Calculated properties

## NaPbCl3 in Cmcm
r²SCAN+rVV10 results
hole mass (along c): 0.82 m_e
hole mass (along b): 1.0 m_e
hole mass (along a): 1.2 m_e

## orthorhombic Mn2SnS4 in Cmmm
r2SCAN results
hole mass (along b): 0.35 m_e
hole mass (along c): 1.3 m_e
hole mass (along a): 1.3 m_e

## trigonal NiSnBr6 in P-31c
r²SCAN+U+rVV10 results
hole mass (in the ab plane): 2.5 m_e
hole mass (along c): 32 m_e

## monoclinic K2Sm2NpSe6 in C2/m
r²SCAN+rVV10 results
hole mass (along a): 2.7 m_e
hole mass (along b): 11 m_e